DFT results

[r²SCAN] CaRh3Si2 (P6/mmm): volume of the unit cell (Z = 1) = 96.54 Å³, volume per atom = 16.09 Å³
[r2SCAN+U] NiTeO4 (P21/c): volume of the unit cell = 132.2 Å³, number of formula units Z = 2